DFT results

1. IrNi6Cr2 in Fmmm: DFT (r2SCAN) D(EF) with spin-orbit interaction 1.25 per eV per atom, cohesive energy including spin-orbit coupling 4.52 eV per atom
2. Cd2AgRb3F9 in P-3m1: hybrid DFT (HSE06) maximum magnitude of the atomic-sphere moment μ(Ag) 0.64 Bohr magnetons
3. molybdenum iron boride (Mo2FeB2) in P4/mbm: DFT (r2SCAN) dω/dP of the highest-frequency phonon 3.5 cm-1/GPa, Grueneisen coefficient of the highest-lying vibrational mode 1.37, γ_min for phonon modes with ω ≥ 50 cm-1 1.35, bulk modulus of elasticity 286 GPa
4. GeSn8C in R3m: PET-OMat-S (machine-learned potential) mean atomic volume 31.3 Å³ per atom
5. SnS2 in P42/nmc: full matrix elements in PBEsol, on HSE06's bands mobility of holes computed using the full matrix elements 4 cm² V⁻¹ s⁻¹
6. Sn3Pd4Sc2 in P-3m1: DFT (r2SCAN) partial DOS of Sc 3d states at EF per eV and Sc atom 0.72, partial DOS of Pd 4d states at EF per eV and Pd atom 0.21, partial DOS of Sn 5s states at EF per eV and Sn atom 0.055, partial DOS of Sn 5p states at EF per eV and Sn atom 0.36
7. indium oxide fluoride (InOF) in Fddd, n-type carriers: HSE06+SOC Seebeck coefficient at 600 K and a carrier concentration of 1e+18 cm⁻³ -419 μV K⁻¹, Seebeck coefficient at 600 K and a carrier concentration of 1e+19 cm⁻³ -227 μV K⁻¹, Seebeck coefficient at 600 K and a carrier concentration of 1e+20 cm⁻³ -77 μV K⁻¹
8. half-Heusler SnPtTi(100) in F-43m, TiSn termination above Pt, from the bulk band edges: DFT (r2SCAN) E_vac − E_VBM 4.54 eV
9. B1 aluminium nitride, phosphorus atom occupying a nitrogen lattice site: hybrid DFT (HSE06) (+/0) level relative to the valence band maximum 0.62 eV, donor ionization energy (+/0) 5.44 eV, acceptor ionization energy (0/−) 5.87 eV, (0/−) level's depth below the conduction band minimum 0.19 eV
10. moganite (SiO2) in C2/c, interstitial H: hybrid DFT (HSE06) (+/−) level relative to the valence band maximum 5.07 eV, (+/−) level's depth below the conduction band minimum 2.70 eV
11. Sc5As4Se in R3m: DFT (r2SCAN) mean atomic volume 20.7 Å³ per atom
12. Al3Zr12Hf in P4/mmm, neutral aluminum monovacancy (site 2 of 2), periodic cell with 32 atoms: DFT (r2SCAN) N(E) within ~0.4 eV of EF 1.041 states/eV per atom
13. monoclinic SrNb2O6 (101) covered by face-centered cubic Pt (100): r2SCAN+rVV10 (remark: this method failed a lab check: work of separation) work of interfacial separation 1.24 J m-2
14. Zn2SrKF8 in I-4: DFT (r2SCAN) ΔHf -2.81 eV per atom
15. CsCrP2Se2S5 in C2: r2SCAN+rVV10 shifted to the HSE06 gap refractive index n (λ → ∞) 2.33, high-frequency dielectric constant 5.42, RI at 589 nm 2.48, long-wavelength refractive-index anisotropy 0.188, birefringence at 589 nm 0.253, Abbe's number 10
16. KTaP4O13 in P212121, hydrogen interstitial: r2SCAN with HSE06 band edges number of unpaired electrons (q = +1) 0.00, number of unpaired electrons (q = 0) 1, number of unpaired electrons (q = -1) 0.00